crystal  space group  case  functional  remark  result
cubic In12Ir4Ba  #229  -  DFT (r2SCAN)  -  energy above the convex hull 102 meV atom⁻¹; cohesive energy 3.75 eV atom⁻¹; density of states at the Fermi level 0.49 per eV per atom; Sommerfeld parameter γ from the bare DOS at EF 19.7 mJ/(mol K²); crystal density 6.96 g/cm³; DFT+SOC formation energy -0.261 eV atom⁻¹
Ag15In4Sn  P4/mmm  -  DFT (r2SCAN)  -  energy above the convex hull 20 meV atom⁻¹; cohesive energy 2.82 eV atom⁻¹; density of states at the Fermi level 0.27 per eV per atom; Sommerfeld parameter γ from the bare DOS at EF 12.6 mJ/(mol K²); crystal density 9.88 g/cm³; DFT+SOC formation energy -0.025 eV atom⁻¹
tetragonal MoNbO5  #85  at the lattice parameters of VMoO5  PBEsol+DMFT  -  γ 13.314 mJ/(mol K²)
orthorhombic Rh3Ca2As3  #71  -  r²SCAN, quasi-harmonic to first order, at constant pressure, with the electrons' part, if any  -  Cp(300 K) from r2SCAN 195.2 J/(mol K)
cubic Ga4As3N  #215  -  DFT (r2SCAN)  -  phonon contribution to the entropy (T = 50 K) 21.6 J/(mol K); phonon contribution to the entropy (T = 100 K) 72.8 J/(mol K); phonon contribution to the entropy (T = 200 K) 164.8 J/(mol K); phonon contribution to the entropy (T = 298 K) 232.8 J/(mol K); phonon contribution to the entropy (T = 600 K) 364.8 J/(mol K); phonon contribution to the entropy (T = 1000 K) 464.8 J/(mol K)
a-La32.4Al7.6O60  -  -  r²SCAN+rVV10  a learned potential made the glass  vibrational entropy at 300 K 2.97 k_B per atom; zero-point energy (ZPE) 55.4 meV atom⁻¹
AgPd2(PO4)2  Fddd  -  DFT (r2SCAN)  -  phonon contribution to the entropy (T = 50 K) 20 J/(mol K); phonon contribution to the entropy (T = 100 K) 68 J/(mol K); phonon contribution to the entropy (T = 200 K) 161 J/(mol K); phonon contribution to the entropy (T = 298 K) 242 J/(mol K); phonon contribution to the entropy (T = 600 K) 421 J/(mol K); phonon contribution to the entropy (T = 1000 K) 575 J/(mol K)
tetragonal Al4AgPd3Y2  #115  -  DFT (r2SCAN)  -  energy above the convex hull 65 meV atom⁻¹; cohesive energy 4.54 eV atom⁻¹; density of states at the Fermi level 0.64 per eV per atom; Sommerfeld parameter γ from the bare DOS at EF 15.0 mJ/(mol K²); crystal density 6.32 g/cm³
tetragonal AlZn3Pd4Sr2  #115  -  DFT (r2SCAN)  -  energy above the convex hull 31 meV atom⁻¹; cohesive energy 3.43 eV atom⁻¹; density of states at the Fermi level 0.41 per eV per atom; Sommerfeld parameter γ from the bare DOS at EF 9.7 mJ/(mol K²); crystal density 6.96 g/cm³
hexagonal InNiDy  #189  element: Ni  PBEsol, harmonic  -  top-to-bottom frequency ratio of the lowest-lying gap in the PBEsol phonon spectrum (1 when there is no gap) 1.18; E_ZPE from PBEsol phonons 22.1 meV atom⁻¹; S_vib (298 K, PBEsol) 122.7 J/(mol K); Ni-projected mean phonon frequency from PBEsol 142 cm⁻¹; mean force constant of Ni (PBEsol) 74 N/m; PBEsol rms displacement of Ni along one axis at 0 K 0.0473 Å
monoclinic PtSrF5  #15  -  DFT (r2SCAN)  -  energy above the convex hull 131 meV atom⁻¹; cohesive energy 4.28 eV atom⁻¹; density of states at the Fermi level 0.12 per eV per atom; Sommerfeld parameter γ from the bare DOS at EF 2.03 mJ/(mol K²); crystal density 5.16 g/cm³; DFT+SOC formation energy -2.594 eV atom⁻¹
orthorhombic Sn6AuSr2  #38  -  DFT (r2SCAN)  -  energy above the convex hull 53 meV atom⁻¹; cohesive energy 3.37 eV atom⁻¹; density of states at the Fermi level 0.36 per eV per atom; Sommerfeld parameter γ from the bare DOS at EF 7.56 mJ/(mol K²); crystal density 6.82 g/cm³; DFT+SOC formation energy -0.425 eV atom⁻¹
TiZn3Ga3  R-3m  -  DFT (r2SCAN)  -  energy above the convex hull 19 meV atom⁻¹; cohesive energy 2.73 eV atom⁻¹; density of states at the Fermi level 0.30 per eV per atom; Sommerfeld parameter γ from the bare DOS at EF 4.90 mJ/(mol K²); crystal density 6.53 g/cm³
monoclinic HfAg2Ba2Se5  #12  -  r²SCAN+rVV10, harmonic, at constant volume  -  Cv (r2SCAN, harmonic, T = 298 K) 243 J/(mol K)
orthorhombic InCo2Ti2  #65  -  DFT (r2SCAN)  -  energy above the convex hull 118 meV atom⁻¹; cohesive energy 4.48 eV atom⁻¹; density of states at the Fermi level 0.57 per eV per atom; Sommerfeld parameter γ from the bare DOS at EF 6.75 mJ/(mol K²); crystal density 7.05 g/cm³
tetragonal InCuPtPd  #119  -  DFT (r2SCAN)  -  energy above the convex hull 0.0 meV atom⁻¹; cohesive energy 4.47 eV atom⁻¹; density of states at the Fermi level 0.23 per eV per atom; Sommerfeld parameter γ from the bare DOS at EF 2.16 mJ/(mol K²); crystal density 13 g/cm³; DFT+SOC formation energy -0.433 eV atom⁻¹
cubic Fe2La  #227  -  PBEsol+DMFT  -  γ 59.07 mJ/(mol K²)
orthorhombic Co2La5Te2  #63  -  r²SCAN+rVV10  -  energy above the convex hull 54 meV atom⁻¹; cohesive energy 4.81 eV atom⁻¹; density of states at the Fermi level 0.61 per eV per atom; Sommerfeld parameter γ from the bare DOS at EF 12.96 mJ/(mol K²); crystal density 6.81 g/cm³; DFT+SOC formation energy -0.796 eV atom⁻¹
cubic CdMg3Se4  #215  -  DFT (r2SCAN)  -  average linear thermal expansion coefficient at 300 K 5.401 ×10⁻⁶ K⁻¹; macroscopic Grüneisen parameter at 300 K 0.573; molar heat capacity at constant pressure and 300 K 186.16 J/(mol K); S_298.15 277.36 J/(mol K)
monoclinic TiZr2HfN4  #10  -  DFT (r2SCAN)  -  energy above the convex hull 60 meV atom⁻¹; cohesive energy 7.10 eV atom⁻¹; density of states at the Fermi level 0.35 per eV per atom; Sommerfeld parameter γ from the bare DOS at EF 6.64 mJ/(mol K²); crystal density 8.51 g/cm³; DFT+SOC formation energy -1.897 eV atom⁻¹
hexagonal Cu2NiCo  #187  (11-20) face, d_slab = 4.9 Å  PBEsol+DMFT  -  γ 60.12 mJ/(mol K²)
orthorhombic ZnNiLa2  #38  -  PBEsol+DMFT  -  γ 10.196 mJ/(mol K²)
Tb4Mg3Co2  P2/m  -  DFT (r2SCAN)  -  energy above the convex hull 3 meV atom⁻¹; density of states at the Fermi level 0.68 per eV per atom; Sommerfeld parameter γ from the bare DOS at EF 14.40 mJ/(mol K²); crystal density 6.32 g/cm³; total moment (4f moments not included) 0.00 μB per formula unit
cubic Pt2Y2O7  #227  -  DFT (r2SCAN)  -  phonon contribution to the entropy (T = 50 K) 10 J/(mol K); phonon contribution to the entropy (T = 100 K) 44 J/(mol K); phonon contribution to the entropy (T = 200 K) 124 J/(mol K); phonon contribution to the entropy (T = 298 K) 197 J/(mol K); phonon contribution to the entropy (T = 600 K) 359 J/(mol K); phonon contribution to the entropy (T = 1000 K) 492 J/(mol K)